{"formula": "BaMg2Tl2", "sg": "I4/mmm", "xc": "r2SCAN, for the best-conducting or the mean polarisation", "lowest plasmon energy ħω_p (highest-conductivity or averaged polarization) [eV]": 9.88}
{"formula": "MoCu", "sg": "P4/mmm", "xc": "vdW-DF-cx", "V/N [Å³/atom]": 13.5}